DFT results

cubic AuLi4Cl3 in Pm-3m
functional: PBEsol
cell volume V: 137.0 Å³
number of atoms in the cell: 8

monoclinic BiSbS3 in Cm
functional: PBE+D3(BJ)
volume of the conventional unit cell: 484.2 Å³
number of atoms in the cell: 20

orthorhombic Pb2Fe in Fmmm
functional: PBEsol
unit cell volume: 505.6 Å³
number of atoms in the cell: 24

In4AsP2Te in Cmmm
functional: r²SCAN+SOC
unit cell volume: 375.2 Å³
number of formula units Z: 2

Se4O9 in R-3
functional: MACE-MPA-0+D3(BJ) (machine-learned potential)
volume of the conventional unit cell (hexagonal axes): 1038 Å³
number of atoms in the cell: 78

triclinic ReTiCa2O6 in P-1
functional: r²SCAN
unit-cell volume: 245.4 Å³
number of formula units Z: 2

orthorhombic Zn3Au3Ag2 in Immm
functional: PBEsol
cell volume V (Z = 2): 250.6 Å³

triclinic C6H7ClN2O2 in P-1
functional: r²SCAN+rVV10
unit-cell volume: 366.8 Å³
number of atoms in the cell: 36